First-principles data

| Compound | Space group | Functional | Remark | Enthalpy of mixing ΔH<sub>mix</sub> from the P21/m end members Ba<sub>2</sub>GeSe<sub>4</sub> and Sr<sub>2</sub>GeSe<sub>4</sub> [meV/atom] |
|---|---|---|---|---|
| BaSrGeSe4 | Pm | PET-OMAD-S (machine-learned potential) | doubtful: the cell and its end members may not have kept one structure | 8.410 |